Computed values

compound	space group	theory	remark	bulk over shear modulus	longitudinal sound speed [km/s]	transverse sound speed [km/s]	mean sound speed [km/s]	Debye temperature [K]	minimum lattice thermal conductivity [W/(m K)]
Ta₄GeC₂	Cmcm, No. 63	r2SCAN meta-GGA	metallic, and in good metals electrons carry most of the heat	2.43	5.28	2.72	3.05	379	1.0